DFT results

- SnBeSb$_2$ (I-42d, no. 122): DFT (PBEsol) min. optical phonon freq. at Γ (imag. as negative) 54.16 cm^-1, coefficient of linear expansion at 300 K averaged over the three principal axes 5.480 ppm/°C, Gruneisen gamma at 300 K 0.637, molar heat capacity at constant pressure and 300 K 89.64 J/(mol K), entropy at 298.15 K 139.40 J/(mol K)
- EuNi6S8 (R-3): DFT (r2SCAN) energy above the convex hull 92 meV per atom, cohesive energy 4.24 eV per atom, D(E$_F$) 0.40 per eV per atom, bare electronic specific heat coefficient γ 14.2 mJ/(mol K²), D$_{calc}$ 5.09 g/cm^3
- Pt$_4$BaGe$_4$ (I4/m, no. 87): DFT (r2SCAN) energy above the convex hull 23 meV per atom, cohesive energy 5.13 eV per atom, D(E$_F$) 0.29 per eV per atom, bare electronic specific heat coefficient γ 6.21 mJ/(mol K²), D$_{calc}$ 11.02 g/cm^3, ΔH$_f$ (incl. SOC) -0.626 eV per atom
- Cu$_2$PdY$_8$ (C2/m, no. 12): DFT (r2SCAN) energy above the convex hull 48 meV per atom, cohesive energy 4.29 eV per atom, D(E$_F$) 0.84 per eV per atom, bare electronic specific heat coefficient γ 21.8 mJ/(mol K²), D$_{calc}$ 5.43 g/cm^3